DFT results

At the r2SCAN meta-GGA level, SrCo2Al9 (P6/mmm) shows a ħω_max of 60 meV. According to rev-vdW-DF2, orthorhombic Ag2CuAl5 (Cmmm, #65) has a density of states within about 0.2 eV of the Fermi energy of 0.328 states/eV per atom. According to r2SCAN meta-GGA, monoclinic K2Mn3S4 (P2/c, #13) has a mean Bader basin volume V_Bader of K of 21.6 Å3, a mean Bader basin volume V_Bader of Mn of 13.3 Å3 and a mean Bader basin volume V_Bader of S of 32.0 Å3. At the r²SCAN with spin–orbit coupling level, monoclinic ordered AuTe0.5S0.5 (Cm, #8) (remark: The undoped crystal's own electrons and holes change the coefficient by 10 μV/K or more up to 10²⁰ per cm³ at 300 K, up to 10²¹ at 600 K and up to 10²¹ at 900 K, and the second set's often at heavier doping and lower temperature too. Those values, of which some even have their sign reversed, hang on the overlap, and on giving electrons and holes the same relaxation time. r2SCAN can close a real gap. HSE06 gives these bands no gap) shows a relaxation-time-normalized electrical conductivity of the undoped crystal at room temperature of 24 ×10¹⁸ per Ω m s, a relaxation-time-normalized electrical conductivity of the undoped crystal at 600 K of 28 ×10¹⁸ per Ω m s and a relaxation-time-normalized electrical conductivity of the undoped crystal at 900 K of 35 ×10¹⁸ per Ω m s. At the r2SCAN meta-GGA level, C54 TiSi2 (Fddd) shows a mean Bader basin volume V_Bader of Ti of 9.7 Å3 and a mean Bader basin volume V_Bader of Si of 16.1 Å3. According to PBE0, the vacancy-hydrogen pair (V_{O}–H_{i}) in alpha-quartz germanium dioxide (remark: the host may rearrange around H_i(-1)) has a complex binding energy for V_{O}^{0} + H_{i}^{1-} ⇌ (V_{O}–H_{i})^{1-} (energy released on pairing) of 0.48 eV. According to PBEsol, with the gap widened to HSE06's, w-boron nitride (P63mc, #186) (carriers: holes) has an electronic dielectric constant with a scissor shift to the HSE06 band gap of 4.2 and a static dielectric constant ε_0 with a scissor correction to the HSE06 gap of 6.4. According to r2SCAN meta-GGA, hexagonal PbTaSe2 (P-6m2, #187) has a centre of gravity of the occupied Se 4p states with respect to the Fermi energy of -3.64 eV. According to Boltzmann equation in r²SCAN+rVV10, with S's mass set to 79, orthorhombic silicon disulfide (Ibam, #72) (temperature: 300, mass of: S, mass: 79.0) has an orientation-averaged phonon thermal conductivity at room temperature from the Boltzmann transport equation using r²SCAN and a modified mass for one element of 8.63 W/(m K), a largest principal value of the r2SCAN BTE lattice thermal conductivity tensor at room temperature with the mass of one element artificially altered of 24.37 W/(m K), a lattice thermal conductivity along the least conductive direction at room temperature (BTE, r2SCAN, one element's atomic mass modified) of 0.72 W/(m K), a r2SCAN-BTE phonon thermal conductivity anisotropy factor (highest/lowest direction) at room temperature after changing the atomic mass of one element of 33.81, a r2SCAN BTE isotope-pure κ_ph at room temperature, averaged over directions, with one element assigned a different mass of 8.87 W/(m K) and an average frequency-normalised phonon broadening at room temperature from Boltzmann transport in r2SCAN with a modified mass for one element of 1.86 %. According to HISS+SOC, a two-dimensional crystal of Co2AsTe2 has a calculated VBM–CBM gap of 0.00 eV. At the r2SCAN meta-GGA level, tetragonal TiV3Fe4 (P4/mmm, #123) shows a resistivity × MFP, worst axis of 11.3 ×10⁻¹⁶ Ω m² and a current spin polarisation P of 50 %. At the r²SCAN+rVV10 level, cubic antiperovskite Sr3AsN shows a DOS effective mass m_d* of the conduction band of 0.58 m_0, an effective density of states in the conduction band at room temperature of 1.1e+19 cm^-3, an energy separation between the two lowest conduction bands of 0.00 eV, a m_h* of 0.52 m_0, a m*_DOS,h of 0.96 m_0 and a valence-band effective DOS at room temperature of 2.4e+19 cm^-3. At the r²SCAN+rVV10 level, amorphous Si35Al31B20P14 oxide (remark: a learned potential made the glass) shows a clamped-ion relative permittivity of 2.26 and an ε_static of 4.39. According to r²SCAN+U, triclinic Ba2Cu2NiF12 (P-1, #2) has a ΔE_hull of 0.0 meV per atom and a density of 5.11 g/cm³. According to PBEsol0, Cs3RbAu2AsP (Pm) has a calculated minimum direct energy gap of 2.125 eV. At the HSE06 hybrid DFT level, monoclinic Mg4La2PtLi (Pm, #6) shows a calculated VBM–CBM gap of 0.00 eV.